Simulation summary

| Formula | Space group | Functional | Result |
|---|---|---|---|
| C2/c BiO2(100) on Cmce Bi2TeO6(010) | - | r2SCAN+rVV10 | work of separation 0.874 J/m²; shortest distance across 2.25 Å; interface dipole -2.17 eV |
| C9H14F5PSe | P-1 | HSE06 | theoretical least direct gap 3.95 eV; theoretical band gap with spin-orbit coupling 3.92 eV |
| Cu3(PO4)2·H2O | C2/c | r²SCAN | formation energy -1.55 eV/atom |
| Na5YbTaP4 | Cc | r²SCAN | formation energy -0.79 eV/atom |